Simulation summary

With r2SCAN+rVV10, we obtain for the BaO-ended BaTiO3(001)/Pt3Sn(111) interface (remark: the interface didn't stay intact) a separation between the metal and substrate slabs of 2.75 Å.

Calculations on Mo2 Ta2 W3 [R-3m, no. 166] with AM05 (remark: doubtful: it includes the strain energy of another functional's geometry) yield an E_form of -0.12 eV/atom.

With DFT (r2SCAN), we obtain for Ca1 O5 Te2 [Pbcn, no. 60] (at 300 kelvin) a phonon thermal conductivity in the a direction inside one 100 nm grain of 1.3 W m⁻¹ K⁻¹, a κ_L ∥ b (within one 100 nm grain) of 0.87 W m⁻¹ K⁻¹ and a lattice thermal conductivity κ_L of an individual 100 nm crystallite along the c axis of 1.2 W m⁻¹ K⁻¹.

Calculations on Bi1 Cu1 In2 Sn1 [P3m1, no. 156] (constrained to the AuIn2SnBi lattice) with HISS yield an electronic DOS in a window of about ±0.2 eV centered on the Fermi energy of 0.415 states/eV per atom.

With r2SCAN+rVV10, corrected for spin-orbit coupling, we obtain for orthoferrite YbFeO3 [Pnma] an E_form of -2.67 eV/atom.

Calculations on Pt4 Si4 Sr1 Y1 [P4mm, no. 99] with DFT (r2SCAN) yield a density of states at the Fermi level with spin-orbit coupling of 0.41 per eV per atom.

Calculations on Al2 Cu4 Pa1 [I4/mmm, no. 139] with DFT (r2SCAN) yield a product of resistivity and electron mean free path along the least favourable axis of 29.3 ×10⁻¹⁶ Ω m².

Calculations on Ca1 Ga1 Ge1 N1 Sr1 [P21/m, no. 11] with HSE06 with spin–orbit coupling yield a ratio of electrical conductivity to relaxation time along the highest-conductivity axis at 300 K without doping of 0.00074 ×10¹⁸ per Ω m s, a ratio of electrical conductivity to relaxation time along the highest-conductivity axis at 600 K without doping of 0.23 ×10¹⁸ per Ω m s, a ratio of electrical conductivity to relaxation time along the highest-conductivity axis at 900 K without doping of 2.0 ×10¹⁸ per Ω m s, a second-largest eigenvalue of the σ/τ tensor at zero doping and 300 K of 0.00013 ×10¹⁸ per Ω m s, a second-largest eigenvalue of the σ/τ tensor at zero doping and 600 K of 0.038 ×10¹⁸ per Ω m s and a second-largest eigenvalue of the σ/τ tensor at zero doping and 900 K of 0.30 ×10¹⁸ per Ω m s.

Calculations on Ge1 I2 La2 [P-3m1, no. 164] with r2SCAN+rVV10 yield a specific heat capacity at constant volume c_V (T = 298 K) of 0.202 J g⁻¹ K⁻¹.

With DFT (r2SCAN), we obtain for Y2UAs3 [I4/mmm] an yttrium 4d occupation number per atom of 1.9, a uranium 6d occupation number per atom of 2.5, a uranium 5f occupation number per atom of 2.9, a centroid of the occupied U 5f PDOS (E_F = 0) of -0.68 eV, an arsenic 4s occupation number per atom of 1.5 and a centroid of the occupied As 4s PDOS (E_F = 0) of -10.71 eV.

With DFT-PBEsol, we obtain for Ti3TlN [Pm-3m] a shear modulus of 53 GPa and an elastic modulus of 143 GPa.

Calculations on Bi1 Lu1 O4 [P21/c, no. 14] with DFT (r2SCAN) yield a calculated band gap of 1.16 eV.

With DFT (r2SCAN), we obtain for Zn2(BO3)(OH) [P21] an electronic dielectric constant of 2.72, an ionic contribution to the dielectric constant of 2.79, an index of refraction (n) of 1.65, a birefringence of 0.113, a sub-bandgap reflectance of 0.060 and an α_e of 8.17 Å³ per formula unit.

With r2SCAN+rVV10 shifted to the HSE06 gap, we obtain for C8H14 [P21/c, no. 14] a c-axis refractive index at 589 nm of 1.58, a refractive index n along [010] at λ = 589 nm of 1.62 and a refractive index at 589 nm normal to the bc plane of 1.71.

Calculations on the (10-12) As2 Au1 Ca2 Pd1 surface [P-6m2, no. 187] (terminated by PdAs over Ca) with DFT (r2SCAN) yield a work function of 4.22 eV.

Calculations on the (100) Pr2 Se5 U1 surface [Pnma, no. 62] (terminated by half a plane of Se over U) with r2SCAN+rVV10 (remark: 4f levels left out) yield a half the trace of the surface stress tensor (tensile positive) of -0.1 N/m.

Calculations on H8 Mn1 Na3 [I-42m, no. 121] with DFT (r2SCAN) yield a bulk modulus K of 39 GPa.

With DFT (r2SCAN), we obtain for Ca1 Ir1 P2 Rh1 [C2/m, no. 12] a plasma energy of 3.52 eV, a v_F,rms of 4.63 ×10⁵ m/s, a ρ_0 × λ of 19.5 ×10⁻¹⁶ Ω m², a minimum plasma frequency of 2.18 eV, a max. plasma freq. of 4.25 eV and a ρ_0λ along the best axis of 13.1 ×10⁻¹⁶ Ω m².

With rVV10, we obtain for Mo2 Nb1 Re1 Se8 [Pmm2, no. 25] ((010) biaxial strain, ε = -1.5%) (remark: without LO-TO splitting) a highest-frequency Γ mode without LO–TO splitting of 318 cm-1.

With r2SCAN with spin–orbit coupling, we obtain for Mn2Se3S [Pm] a MAE per unit volume of 0.67 MJ/m³, a magnetic anisotropy ΔE of 0.25 meV per magnetic atom, an anisotropy field of 2.9 T, a hardness parameter κ of 1.59, an upper bound on (BH)_max of 67 kJ/m³ and a total spin magnetisation (μ₀M_spin) of 0.58 T.

Calculations on C10H14B2Cl4N2O4Pt [P-1, no. 2] with r2SCAN+rVV10 yield a mean Cl Bader volume of 28.8 Å^3.

Calculations on Al1 Sc1 Zn11 [C2/m, no. 12] with DFT (r2SCAN) yield a scandium 3d density of states at the Fermi energy per eV per scandium atom of 0.75, a zinc 3d density of states at the Fermi energy per eV per zinc atom of 0.006 and an aluminum 3p density of states at the Fermi energy per eV per aluminum atom of 0.24.

With DFT (r2SCAN), we obtain for Mo1 Zr2 [Fd-3m, no. 227] a plasma energy of 2.11 eV, a v_F,rms of 1.97 ×10⁵ m/s and a ρ_0 × λ of 24.1 ×10⁻¹⁶ Ω m².

Calculations on Pd8 Te1 [I4/mmm, no. 139] (uniaxial strain ε = -2% along [001]) with DFT (r2SCAN) (remark: without LO-TO splitting) yield a highest-frequency Γ mode without LO–TO splitting of 183 cm-1.

With r2SCAN+rVV10, we obtain for As1 Mn1 Se4 [C2/m, no. 12] (at 300 kelvin) (remark: metallic, and in good metals electrons carry most of the heat; the lattice part leaves out scattering by electrons, so may be too high) a phonon thermal conductivity in the a direction inside one 100 nm grain of 0.92 W m⁻¹ K⁻¹, a κ_L ∥ b (within one 100 nm grain) of 9.1 W m⁻¹ K⁻¹ and a lattice thermal conductivity κ_L of an individual 100 nm crystallite along the c axis of 8.7 W m⁻¹ K⁻¹.

Calculations on RbPmTe2 [R-3m] with r2SCAN+rVV10 yield a V_zz(Rb) of -2.97 ×10²¹ V/m², a Rb-site field-gradient asymmetry parameter of 0.00, a size of the Rb NMR quadrupolar coupling C_Q of 9.60 MHz, a highest NQR transition frequency for Rb of 4.80 MHz, a V_zz(Te) of -0.138 ×10²¹ V/m² and a Te-site field-gradient asymmetry parameter of 0.00.

Calculations on Cs1 Na1 O2 Zn1 [C2/c, no. 15] with r2SCAN+D3(BJ) yield a lowest ω_opt(Γ) (< 0 if imaginary) of 58.51 cm-1, an average high-frequency dielectric constant of 3.500 and a long-wavelength refractive index n_∞ averaged over polarisation directions of 1.871.

With r2SCAN with spin–orbit coupling, we obtain for holes in YAsS [Pnma] (remark: The undoped crystal's own electrons and holes change the coefficient by 10 μV/K or more up to 10¹⁹ per cm³ at 300 K, up to 10¹⁹ at 600 K and up to 10²⁰ at 900 K, and the second set's often at heavier doping and lower temperature too. Those values, of which some even have their sign reversed, hang on the gap, and on giving electrons and holes the same relaxation time. r2SCAN usually makes a gap too narrow) a peak τ-scaled power factor σS²/τ at 600 K of 61 ×10¹⁰ W/(m K² s) and a peak τ-scaled power factor σS²/τ at 900 K of 85 ×10¹⁰ W/(m K² s).

Calculations on Cu2 Ge1 Mg1 Se4 [I-4, no. 82] with PET-OMAD-S (machine-learned potential) (remark: without LO-TO splitting) yield a highest-frequency Γ mode without LO–TO splitting of 289 cm-1.

With DFT (r2SCAN), we obtain for Al8 Ca3 La1 [P3m1, no. 156] a ħω_p (intraband, unscreened) of 3.78 eV, a lowest plasmon energy of 13.15 eV, a LSPR quality factor −ε′/ε″ (λ = 633 nm) of 0.24, a fraction of incident sunlight absorbed by an opaque specimen of 34 %, a fraction of daylight transmitted by a 10-nm-thick film of 21 % and a hyperbolic bandwidth of 0.00 eV.

Calculations on Al1 Cu3 Ga4 La2 [P-4m2, no. 115] with DFT (r2SCAN) yield an E_form of -0.54 eV/atom.

Calculations on Pt4 Rh1 Y1 [Cmmm, no. 65] with DFT (r2SCAN) yield a Fermi-level density of states of 0.56 per eV per atom.